Calculated properties

Formula & Space group & Method & Result \\
\hline
CaCo2(PO4)2 & C2/c & r²SCAN+U & unit cell volume (104 atoms) 1262 Å³ \\
SnAs2Po4 & R-3m & r²SCAN+rVV10 & conventional cell volume (hexagonal axes) 649.9 Å³; number of formula units Z 3 \\
Hf4Ti2SiGeO16 & P-4m2 & MACE-MPA-0+D3(BJ) (machine-learned potential) & volume of the conventional unit cell 282.4 Å³; number of formula units Z 1; volume per atom 11.77 Å³ \\
RbBiO3 & Pm-3m & PET-OMAD-S (machine-learned potential) & cell volume V (Z = 1) 76.87 Å³; volume per atom 15.37 Å³ \\
AlGa3As3Sb & Pmm2 & PET-MAD-S 1.6 (machine-learned potential) & unit cell volume 194.0 Å³; number of atoms in the cell 8; volume per atom 24.24 Å³ \\
RbAgHfF6 & Cc & r²SCAN & volume of the conventional unit cell 514.4 Å³; number of formula units Z 4 \\
ZrTaC2 & P4/mmm & PBE & volume of the unit cell (Z = 1) 48.02 Å³ \\
PdAuMg & I4mm & r²SCAN & conventional cell volume 98.52 Å³; number of atoms in the cell 6; volume per atom 16.42 Å³ \\
MgScYAl & F-43m & HSE06 & unit cell volume 362.9 Å³; number of formula units Z 4 \\
CaMgIn4S8 & R3m & r²SCAN & volume of the unit cell (hexagonal axes) 992.5 Å³; number of atoms in the cell 42 \\
BaSrUNiO6 & F-43m & TM & unit cell volume 559.2 Å³; number of formula units Z 4 \\
BaCuSeF & P4/nmm & r²SCAN+D3(BJ) & cell volume (8 atoms) 160.4 Å³ \\
Bi2OS2 & P4/nmm & r²SCAN+D3(BJ) & conventional cell volume 216.6 Å³; number of formula units Z 2; volume per atom 21.66 Å³ \\
RbKBa2Sb2 & P-6m2 & r²SCAN & unit cell volume 478.3 Å³; number of atoms in the cell 12 \\
Ba2TiSnO6 & Fm-3m & SevenNet-l3i5 (machine-learned potential) & unit cell volume (40 atoms) 555.7 Å³; volume per atom 13.89 Å³ \\
TaNb3Pt8 & Immm & HSE12s & unit-cell volume (24 atoms) 383.3 Å³; volume per atom 15.97 Å³ \\
In2AlS4 & I-4 & PET-MAD-S 1.6 (machine-learned potential) & unit cell volume 359.0 Å³; number of formula units Z 2; volume per atom 25.65 Å³ \\
RbBS2 & R-3c & HSE06 & unit cell volume (hexagonal axes, 72 atoms) 2041 Å³; volume per atom 28.34 Å³ \\
gold & - & revPBE & unit cell volume 73.23 Å³; number of atoms in the cell 4; volume per atom 18.31 Å³ \\
SnGeBi4Se8 & C2/m & vdW-DF-C09 & conventional cell volume 766.1 Å³; number of atoms in the cell 28; volume per atom 27.36 Å³ \\
SnZrCl6 & R-3 & PBEsol & cell volume V (hexagonal axes, Z = 3) 655.5 Å³; volume per atom 27.31 Å³ \\
BaPdH3 & Pm-3m & PBE & volume of the conventional unit cell 63.50 Å³; number of atoms in the cell 5 \\
La4Ru4AlGa & C2 & r²SCAN+SOC & unit cell volume 442.9 Å³; number of formula units Z 2 \\
HgCd4S3Se2 & R3m & LDA & unit cell volume (hexagonal axes, 30 atoms) 772.1 Å³ \\
Cu2BeSnTe4 & I-4 & r²SCAN+rVV10 & unit-cell volume (16 atoms) 427.7 Å³ \\
TlInSnTe4 & I-4 & r²SCAN+rVV10 & unit cell volume 524.3 Å³; number of atoms in the cell 14 \\
tetragonal Ba2DyCu3O6 & - & r²SCAN & cell volume 175.9 Å³; number of formula units Z 1 \\
Nb3Mo7 & C2/m & PBEsol & cell volume (Z = 2) 318.0 Å³ \\
Ta5WV4 & P4/mmm & PBEsol & unit-cell volume (Z = 1) 156.1 Å³; volume per atom 15.61 Å³ \\
Ti2TaC & C2/m & r²SCAN & unit cell volume 114.1 Å³; number of atoms in the cell 8 \\
VF3·3H2O & R3m & r²SCAN+U+rVV10 & cell volume V (hexagonal axes, 39 atoms) 349.8 Å³; volume per atom 8.970 Å³ \\
tungsten mononitride & I4_1md & r²SCAN & cell volume V 81.36 Å³; number of formula units Z 4; volume per atom 10.17 Å³ \\